We ran r2SCAN+D3(BJ)-ATM on LaYPd2O5 [Pm, monoclinic] and found that its cell volume is 237.3 Å³ and its number of formula units Z is 2.
We ran HSE06 on CdSe [Fm-3m, cubic] and found that its cell volume is 183.8 Å³, its number of formula units Z is 4 and its volume per atom is 22.97 Å³.